Computed values

- ordered CoAs0.5P0.5 in Pmc2_1, orthorhombic: r²SCAN nearest neighbours (Co–P) 2.17 Å, nearest neighbours (Co–As) 2.29 Å